Simulation summary

Compound  Symmetry  Functional  Remark  Result
Ti<sub>2</sub>NbIr<sub>9</sub>  P-3m1  r²SCAN  -  volume of the conventional unit cell 174.3 Å³; number of atoms in the cell 12
KTlBr2  P-3m1  SevenNet-l3i5 (machine-learned potential)  -  cell volume V (Z = 1) 154.9 Å³
RuSi2  P4/mmm  LDA  -  cell volume 42.15 Å³; number of formula units Z 1; volume per atom 14.05 Å³
MgMnAu<sub>2</sub>O<sub>6</sub>  C2/c  r²SCAN+U  -  unit cell volume 469.2 Å³; number of formula units Z 4
BiGaS3  Ama2  r²SCAN+rVV10  -  unit cell volume 511.0 Å³; number of formula units Z 4
Ag4Hg3Sn2Se9  P1  r²SCAN+rVV10  -  volume of the conventional unit cell (18 atoms) 484.7 Å³; volume per atom 26.93 Å³
LiTi<sub>2</sub>Ta<sub>2</sub>N<sub>5</sub>  R-3m  r²SCAN  -  cell volume V (hexagonal axes) 300.3 Å³; number of atoms in the cell 30; volume per atom 10.01 Å³
Ru<sub>11</sub>Mo  Pmm2  rVV10  -  unit cell volume 171.4 Å³; number of formula units Z 1; volume per atom 14.28 Å³
In<sub>4</sub>AsSb<sub>3</sub>  P-4m2  WC  -  cell volume 266.8 Å³; number of atoms in the cell 8
K<sub>2</sub>NaCoCl<sub>6</sub>  I4/m  r²SCAN+rVV10  -  volume of the conventional unit cell 467.0 Å³; number of atoms in the cell 20
Li<sub>3</sub>ZnInGe<sub>2</sub>  R3m  r²SCAN+rVV10  -  volume of the unit cell (hexagonal axes) 378.6 Å³; number of atoms in the cell 21
Al<sub>2</sub>InGa<sub>9</sub>N<sub>12</sub>  P31m  PET-OMat-S+D3(BJ) (machine-learned potential)  -  unit cell volume 279.0 Å³; number of atoms in the cell 24
Nb2CSSe  P3m1  r²SCAN+D3(BJ)  -  cell volume V 82.71 Å³; number of formula units Z 1
Co<sub>2</sub>Ni<sub>7</sub>  P-31m  r²SCAN  -  unit-cell volume 94.86 Å³; number of atoms in the cell 9
CeRh<sub>2</sub>Si  Cmcm  r²SCAN  -  cell volume V (16 atoms) 291.8 Å³
Ga3AlP2Sb2  Pmm2  PET-OMat-S (machine-learned potential)  -  unit-cell volume (8 atoms) 201.8 Å³
Re<sub>3</sub>B  Cmcm  BLYP  -  unit-cell volume 208.2 Å³; number of formula units Z 4
Ag2CdSiSe2Te2  Fmm2  r²SCAN  -  unit cell volume (Z = 4) 913.9 Å³
RbFeSiO4  P21/c  r²SCAN+U  -  volume of the conventional unit cell 451.4 Å³; number of formula units Z 4
MgPb<sub>2</sub>Zn<sub>3</sub>Te<sub>6</sub>  P3m1  SevenNet-l3i5 (machine-learned potential)  -  cell volume (12 atoms) 425.9 Å³
Al<sub>3</sub>Nb<sub>3</sub>N<sub>8</sub>  P-6  PBE  -  volume of the unit cell (14 atoms) 199.9 Å³
MgY2Ni9  R3m  PBEsol  -  unit-cell volume (hexagonal axes) 480.4 Å³; number of formula units Z 3; volume per atom 13.34 Å³
ZrTiSn  I4/mmm  r²SCAN  doubtful  unit-cell volume (Z = 4) 253.6 Å³
Cu<sub>3</sub>Mg<sub>2</sub>CdAs<sub>4</sub>  P-42m  PBEsol  -  unit cell volume (10 atoms) 199.0 Å³
CsKTaCl<sub>6</sub>  I-4m2  PBE  -  volume of the unit cell (Z = 2) 558.3 Å³
AgAl  Pnma  vdW-DF  -  cell volume 150.8 Å³; number of formula units Z 4
Zr<sub>4</sub>RuRh  P4/mmm  r²SCAN  -  volume of the conventional unit cell 114.8 Å³; number of atoms in the cell 6; volume per atom 19.13 Å³
hcp Co  P6<sub>3</sub>/mmc  r²SCAN  -  conventional cell volume 21.18 Å³; number of atoms in the cell 2; volume per atom 10.59 Å³
chalcopyrite InGaP2  I-42d  GFN1-xTB (tight binding)  -  cell volume 384.9 Å³; number of formula units Z 4
Cs<sub>2</sub>ScCl<sub>5</sub>  P4/mmm  PBEsol  -  unit cell volume 272.7 Å³; number of atoms in the cell 8
Y3ONS2  C2/m  r²SCAN  -  unit-cell volume 543.5 Å³; number of atoms in the cell 28
Ta3Ru  P4/mmm  PET-OMAD-S (machine-learned potential)  -  unit cell volume 66.07 Å³; number of atoms in the cell 4